Simulation summary

Crystal & Space group & Theory & Result \\
\hline
cubic CaPb3 & Pm-3m & PET-OMAD-S (machine-learned potential) & unit cell volume (4 atoms) 115.0 Å³ \\
hexagonal KGaGe & P63/mmc & PBEsol & unit cell volume (6 atoms) 164.5 Å³ \\
tetragonal KCdAs & P4/nmm & PBEsol & unit cell volume (Z = 2) 161.0 Å³ \\
anatase-type ZrO2 & I41/amd & PBEsol & unit cell volume 170.7 Å³; number of formula units Z 4 \\
Nb6AlC4 & Cmcm & r2SCAN & unit cell volume (Z = 4) 572.4 Å³ \\
monoclinic La3P2Te & C2/m & r2SCAN & unit cell volume (Z = 4) 716.4 Å³; volume per atom 29.85 Å³ \\
orthorhombic RbMn2Ti2O7 & Imm2 & r2SCAN+U & unit cell volume (24 atoms) 314.9 Å³; volume per atom 13.12 Å³ \\
pyrite-type platinum diphosphide & - & MACE-MPA-0 (machine-learned potential) & unit cell volume 191.3 Å³; number of formula units Z 4; volume per atom 15.95 Å³ \\